Simulation summary

[r2SCAN+rVV10 with HSE06 band edges] Y2MgSe4 (Fd-3m), interstitial Se: no-phonon line energy for electron trapping by the defect in charge state +1 = 1.70 eV, relaxation energy E_rel (electron capture, initial charge +1) = 0.40 eV, Eem (radiative e⁻ capture, initial charge +1) = 1.30 eV, 300 K emission peak width (FWHM) for capture of a CBM electron by the +1 charge state = 0.35 eV
[r2SCAN with HSE06 band edges] BaSr3F8 (Pm-3m, #221), H(i) defect: no-phonon line energy for hole trapping by the defect in charge state -1 = 5.06 eV, Franck–Condon shift for hole capture at charge -1 = 1.72 eV, mean phonon energy ħω for hole capture at q = -1 = 35 meV, lower bound to the Huang-Rhys S factor for hole capture at a centre in charge state -1 = 49.1, Eem (radiative h⁺ capture, initial charge -1) = 3.33 eV
[r2SCAN+rVV10 with HSE06 band edges] C9H8O4S (P-1, #2), F(O) defect, site multiplicity 2, Wyckoff letter i, coordinates 0.24, 0.61, 0.89: no-phonon line energy for hole trapping by the defect in charge state 0 = 1.88 eV, Franck–Condon shift for hole capture at charge 0 = 0.21 eV, mean phonon energy ħω for hole capture at q = 0 = 137 meV, Eem (radiative h⁺ capture, initial charge 0) = 1.67 eV, luminescence band width at 300 K for capture of a hole by the defect with charge 0 = 0.40 eV
[r2SCAN with HSE06 band edges] calcium stannate (R-3, #148), O(i) defect (remark: further charges may be stable): no-phonon line energy for hole trapping by the defect in charge state -1 = 3.23 eV, Franck–Condon shift for hole capture at charge -1 = 2.23 eV, Eem (radiative h⁺ capture, initial charge -1) = 1.00 eV, luminescence band width at 300 K for capture of a hole by the defect with charge -1 = 0.84 eV
[r2SCAN with HSE06 band edges] La2ScAlO6 (P21/c, #14), Mg(La) defect: no-phonon line energy for electron trapping by the defect in charge state 0 = 5.08 eV, relaxation energy E_rel (electron capture, initial charge 0) = 1.22 eV, ⟨ħω⟩ (e⁻ capture, initial q = 0) = 60 meV, HR factor S, lower limit (e⁻ capture, charge state 0) = 20.2, classical electron capture barrier for charge state 0 = 3.07 eV, Eem (radiative e⁻ capture, initial charge 0) = 3.86 eV
[r2SCAN with HSE06 band edges] α-FeP4 (P21/c), P vacancy, site 4e at 0.35 0.11 0.15 (remark: further charges may be stable): no-phonon line energy for hole trapping by the defect in charge state -1 = 1.14 eV, Franck–Condon shift for hole capture at charge -1 = 0.11 eV, mean phonon energy ħω for hole capture at q = -1 = 35 meV, lower bound to the Huang-Rhys S factor for hole capture at a centre in charge state -1 = 3.3, classical barrier height Eb for nonradiative h⁺ capture at q = -1 = 2.29 eV, Eem (radiative h⁺ capture, initial charge -1) = 1.02 eV
[r2SCAN+rVV10 with HSE06 band edges] InAsS4 (I-4, #82), S(As) defect: no-phonon line energy for hole trapping by the defect in charge state -1 = 1.58 eV, Franck–Condon shift for hole capture at charge -1 = 0.49 eV, mean phonon energy ħω for hole capture at q = -1 = 23 meV, lower bound to the Huang-Rhys S factor for hole capture at a centre in charge state -1 = 21.6, classical barrier height Eb for nonradiative h⁺ capture at q = -1 = 0.61 eV, Eem (radiative h⁺ capture, initial charge -1) = 1.09 eV
[r2SCAN+rVV10 with HSE06 band edges] Ag2In2Te3S (C2, #5), V(In) defect (remark: further charges may be stable): no-phonon line energy for hole trapping by the defect in charge state -3 = 0.81 eV, Franck–Condon shift for hole capture at charge -3 = 0.13 eV, Eem (radiative h⁺ capture, initial charge -3) = 0.68 eV, luminescence band width at 300 K for capture of a hole by the defect with charge -3 = 0.19 eV
[HSE06] cristobalite-like GeSe2 (I-42d), N on Se's site (remark: further charges may be stable): no-phonon line energy for electron trapping by the defect in charge state 0 = 1.84 eV, relaxation energy E_rel (electron capture, initial charge 0) = 0.54 eV, ⟨ħω⟩ (e⁻ capture, initial q = 0) = 36 meV, HR factor S, lower limit (e⁻ capture, charge state 0) = 15.0, classical electron capture barrier for charge state 0 = 0.78 eV, Eem (radiative e⁻ capture, initial charge 0) = 1.30 eV
[r2SCAN with HSE06 band edges] alpha-zinc metaphosphate, Zn(i) defect (remark: further charges may be stable): no-phonon line energy for hole trapping by the defect in charge state +1 = 5.06 eV, Franck–Condon shift for hole capture at charge +1 = 1.68 eV, mean phonon energy ħω for hole capture at q = +1 = 63 meV, lower bound to the Huang-Rhys S factor for hole capture at a centre in charge state +1 = 26.8, classical barrier height Eb for nonradiative h⁺ capture at q = +1 = 1.70 eV, Eem (radiative h⁺ capture, initial charge +1) = 3.38 eV
[r2SCAN+rVV10 with HSE06 band edges] SrMg2Bi2 (P-3m1), O on Bi's site: no-phonon line energy for hole trapping by the defect in charge state 0 = 0.62 eV, Franck–Condon shift for hole capture at charge 0 = 0.27 eV, mean phonon energy ħω for hole capture at q = 0 = 32 meV, lower bound to the Huang-Rhys S factor for hole capture at a centre in charge state 0 = 8.7, classical barrier height Eb for nonradiative h⁺ capture at q = 0 = 0.11 eV, Eem (radiative h⁺ capture, initial charge 0) = 0.35 eV
[r2SCAN with HSE06 band edges] GaNbO4 (C2/m), Ga on Nb's site: no-phonon line energy for electron trapping by the defect in charge state -1 = 2.72 eV, relaxation energy E_rel (electron capture, initial charge -1) = 1.28 eV, ⟨ħω⟩ (e⁻ capture, initial q = -1) = 50 meV, HR factor S, lower limit (e⁻ capture, charge state -1) = 25.8, classical electron capture barrier for charge state -1 = 0.41 eV, Eem (radiative e⁻ capture, initial charge -1) = 1.44 eV
[r2SCAN with HSE06 band edges] dicalcium aluminate (Fmmm, #69), N(O) defect, 16n position, fractional coordinates 0.22, 0, 0.11: no-phonon line energy for electron trapping by the defect in charge state 0 = 3.08 eV, relaxation energy E_rel (electron capture, initial charge 0) = 1.27 eV, ⟨ħω⟩ (e⁻ capture, initial q = 0) = 67 meV, HR factor S, lower limit (e⁻ capture, charge state 0) = 18.9, Eem (radiative e⁻ capture, initial charge 0) = 1.81 eV
[r2SCAN with HSE06 band edges] HgBeSe2 (Pna21, #33), V(Be) defect: no-phonon line energy for electron trapping by the defect in charge state -1 = 1.14 eV, relaxation energy E_rel (electron capture, initial charge -1) = 0.47 eV, ⟨ħω⟩ (e⁻ capture, initial q = -1) = 29 meV, HR factor S, lower limit (e⁻ capture, charge state -1) = 16.3, classical electron capture barrier for charge state -1 = 0.25 eV, Eem (radiative e⁻ capture, initial charge -1) = 0.68 eV
[r2SCAN+rVV10 with HSE06 band edges] TlNdS2 (R-3m, #166), Tl(i) defect (remark: further charges may be stable): no-phonon line energy for hole trapping by the defect in charge state 0 = 1.41 eV, Franck–Condon shift for hole capture at charge 0 = 0.46 eV, mean phonon energy ħω for hole capture at q = 0 = 14 meV, classical barrier height Eb for nonradiative h⁺ capture at q = 0 = 0.49 eV, Eem (radiative h⁺ capture, initial charge 0) = 0.95 eV, luminescence band width at 300 K for capture of a hole by the defect with charge 0 = 0.37 eV
[r2SCAN with HSE06 band edges] barium zinc pyrophosphate (P-1, #2), V(Ba) defect (remark: further charges may be stable): no-phonon line energy for electron trapping by the defect in charge state -1 = 4.50 eV, relaxation energy E_rel (electron capture, initial charge -1) = 1.40 eV, ⟨ħω⟩ (e⁻ capture, initial q = -1) = 91 meV, classical electron capture barrier for charge state -1 = 1.72 eV, Eem (radiative e⁻ capture, initial charge -1) = 3.10 eV, 300 K emission peak width (FWHM) for capture of a CBM electron by the -1 charge state = 0.87 eV
[r2SCAN with HSE06 band edges] hexagonal La2O3 (P-3m1), Cr on La's site: no-phonon line energy for hole trapping by the defect in charge state 0 = 3.12 eV, Franck–Condon shift for hole capture at charge 0 = 1.37 eV, mean phonon energy ħω for hole capture at q = 0 = 64 meV, lower bound to the Huang-Rhys S factor for hole capture at a centre in charge state 0 = 21.5, classical barrier height Eb for nonradiative h⁺ capture at q = 0 = 0.56 eV, Eem (radiative h⁺ capture, initial charge 0) = 1.76 eV
[r2SCAN with HSE06 band edges] MgGa4O7 (C2/c, #15), Mn(Mg) defect: no-phonon line energy for hole trapping by the defect in charge state 0 = 2.73 eV, Franck–Condon shift for hole capture at charge 0 = 1.08 eV, mean phonon energy ħω for hole capture at q = 0 = 68 meV, lower bound to the Huang-Rhys S factor for hole capture at a centre in charge state 0 = 15.8, classical barrier height Eb for nonradiative h⁺ capture at q = 0 = 0.63 eV, Eem (radiative h⁺ capture, initial charge 0) = 1.65 eV
[HSE06] orthorhombic-I HfO2 (Pbca), Ta on Hf's site: no-phonon line energy for hole trapping by the defect in charge state 0 = 4.63 eV, Franck–Condon shift for hole capture at charge 0 = 0.88 eV, mean phonon energy ħω for hole capture at q = 0 = 78 meV, lower bound to the Huang-Rhys S factor for hole capture at a centre in charge state 0 = 11.2, classical barrier height Eb for nonradiative h⁺ capture at q = 0 = 4.01 eV, Eem (radiative h⁺ capture, initial charge 0) = 3.75 eV
[r2SCAN with HSE06 band edges] Ba4MgSi2N6 (Fddd, #70), V(Ba) defect, at (x, y, z) = (0.12, 0.12, 0.47), Wyckoff 16g (remark: further charges may be stable): no-phonon line energy for electron trapping by the defect in charge state -1 = 1.85 eV, relaxation energy E_rel (electron capture, initial charge -1) = 0.62 eV, ⟨ħω⟩ (e⁻ capture, initial q = -1) = 66 meV, HR factor S, lower limit (e⁻ capture, charge state -1) = 9.5, classical electron capture barrier for charge state -1 = 0.60 eV, Eem (radiative e⁻ capture, initial charge -1) = 1.22 eV
[HSE06] HfZrO4 (Cmmm), O vacancy, site 4j at 0 0.19 0.5 (remark: further charges may be stable): no-phonon line energy for hole trapping by the defect in charge state +1 = 3.60 eV, Franck–Condon shift for hole capture at charge +1 = 1.18 eV, mean phonon energy ħω for hole capture at q = +1 = 52 meV, lower bound to the Huang-Rhys S factor for hole capture at a centre in charge state +1 = 22.5, classical barrier height Eb for nonradiative h⁺ capture at q = +1 = 1.24 eV, Eem (radiative h⁺ capture, initial charge +1) = 2.42 eV
[r2SCAN+rVV10 with HSE06 band edges] Ba3Sb2S7 (C2/c), N on S's site, site 8f at 0.05 0.25 0.18: no-phonon line energy for hole trapping by the defect in charge state -1 = 1.86 eV, Franck–Condon shift for hole capture at charge -1 = 0.66 eV, Eem (radiative h⁺ capture, initial charge -1) = 1.20 eV, luminescence band width at 300 K for capture of a hole by the defect with charge -1 = 0.46 eV
[r2SCAN+rVV10 with HSE06 band edges] W2SeS3 (Pm), Eu on W's site, site 1a at 0 0 0: no-phonon line energy for electron trapping by the defect in charge state -1 = 0.85 eV, relaxation energy E_rel (electron capture, initial charge -1) = 0.02 eV, Eem (radiative e⁻ capture, initial charge -1) = 0.83 eV, 300 K emission peak width (FWHM) for capture of a CBM electron by the -1 charge state = 0.08 eV
[r2SCAN with HSE06 band edges] La4Zr3O12 (P1, #1), Ni(Zr) defect, Wyckoff position 1a (0.84, 0.7, 0.46): no-phonon line energy for electron trapping by the defect in charge state -1 = 3.37 eV, relaxation energy E_rel (electron capture, initial charge -1) = 1.30 eV, ⟨ħω⟩ (e⁻ capture, initial q = -1) = 63 meV, HR factor S, lower limit (e⁻ capture, charge state -1) = 20.5, classical electron capture barrier for charge state -1 = 0.82 eV, Eem (radiative e⁻ capture, initial charge -1) = 2.07 eV
[r2SCAN with HSE06 band edges] Al2(CN2)3 (R-3c, #167), V(Al) defect: no-phonon line energy for electron trapping by the defect in charge state -2 = 1.62 eV, relaxation energy E_rel (electron capture, initial charge -2) = 0.77 eV, ⟨ħω⟩ (e⁻ capture, initial q = -2) = 83 meV, HR factor S, lower limit (e⁻ capture, charge state -2) = 9.3, classical electron capture barrier for charge state -2 = 0.24 eV, Eem (radiative e⁻ capture, initial charge -2) = 0.85 eV
[r2SCAN with HSE06 band edges] YVO4 (I41/amd), F on O's site (remark: further charges may be stable): no-phonon line energy for hole trapping by the defect in charge state 0 = 3.46 eV, Franck–Condon shift for hole capture at charge 0 = 1.08 eV, mean phonon energy ħω for hole capture at q = 0 = 83 meV, lower bound to the Huang-Rhys S factor for hole capture at a centre in charge state 0 = 13.1, classical barrier height Eb for nonradiative h⁺ capture at q = 0 = 1.30 eV, Eem (radiative h⁺ capture, initial charge 0) = 2.37 eV
[r2SCAN+rVV10 with HSE06 band edges] palladium selenite (P21/m, #11), Cl(O) defect, Wyckoff 4f, x = 0.3, y = 0.54, z = 0.29 (remark: further charges may be stable): no-phonon line energy for electron trapping by the defect in charge state +1 = 1.66 eV, relaxation energy E_rel (electron capture, initial charge +1) = 0.59 eV, ⟨ħω⟩ (e⁻ capture, initial q = +1) = 34 meV, HR factor S, lower limit (e⁻ capture, charge state +1) = 17.3, classical electron capture barrier for charge state +1 = 0.48 eV, Eem (radiative e⁻ capture, initial charge +1) = 1.07 eV
[r2SCAN with HSE06 band edges] 15R-zinc sulfide, H(i) defect: no-phonon line energy for hole trapping by the defect in charge state -1 = 1.72 eV, Franck–Condon shift for hole capture at charge -1 = 0.72 eV, mean phonon energy ħω for hole capture at q = -1 = 20 meV, lower bound to the Huang-Rhys S factor for hole capture at a centre in charge state -1 = 36.3, classical barrier height Eb for nonradiative h⁺ capture at q = -1 = 0.35 eV, Eem (radiative h⁺ capture, initial charge -1) = 1.00 eV
[r2SCAN with HSE06 band edges] Ba4Sb6O19 (I23, #197), C(O) defect, crystallographic site 24f, atomic coordinates (0.02, 0.29, 0.66): no-phonon line energy for hole trapping by the defect in charge state +1 = 1.44 eV
[r2SCAN+rVV10 with HSE06 band edges] Ca8AsP3I4 (R-3m, #166), V(Ca) defect, Wyckoff site 6c, atomic coordinates 0, 0, 0.27: no-phonon line energy for electron trapping by the defect in charge state -1 = 1.17 eV, relaxation energy E_rel (electron capture, initial charge -1) = 0.34 eV, ⟨ħω⟩ (e⁻ capture, initial q = -1) = 27 meV, HR factor S, lower limit (e⁻ capture, charge state -1) = 12.5, classical electron capture barrier for charge state -1 = 0.49 eV, Eem (radiative e⁻ capture, initial charge -1) = 0.82 eV
[r2SCAN with HSE06 band edges] MgCdO2 (Cm), N on O's site, site 2a at 0.31 0 0.46: no-phonon line energy for hole trapping by the defect in charge state -1 = 2.11 eV, Franck–Condon shift for hole capture at charge -1 = 0.52 eV, mean phonon energy ħω for hole capture at q = -1 = 50 meV, lower bound to the Huang-Rhys S factor for hole capture at a centre in charge state -1 = 10.5, classical barrier height Eb for nonradiative h⁺ capture at q = -1 = 1.20 eV, Eem (radiative h⁺ capture, initial charge -1) = 1.59 eV
[r2SCAN+rVV10 with HSE06 band edges] Ba2BiInS5 (Cmc21, #36), V(S) defect, Wyckoff position 4a (0, 0.5, 0.91) (remark: further charges may be stable): no-phonon line energy for hole trapping by the defect in charge state +1 = 1.28 eV, classical barrier height Eb for nonradiative h⁺ capture at q = +1 = 0.00 eV